DFT results

Calculations on HgAg₃ (Pm-3m) with r²SCAN yield a root-mean-square Fermi velocity of 13.13 10⁵ m/s, a plasma frequency along a of 8.19 eV, a plasma frequency along b of 8.19 eV and a plasma frequency along c of 8.19 eV.
Calculations on SnNb3O8 (Pmmm) with r²SCAN yield a root-mean-square Fermi velocity of 4.40 10⁵ m/s.
With r²SCAN, we obtain for Co₁₃Fe₂ (P-1) a root-mean-square Fermi velocity of 5.19 10⁵ m/s, a plasma frequency along a of 6.54 eV, a plasma frequency along b of 6.52 eV and a plasma frequency along c of 6.54 eV.
Calculations on AlTaB₄ (P6/mmm) with r²SCAN yield a root-mean-square Fermi velocity of 8.53 10⁵ m/s.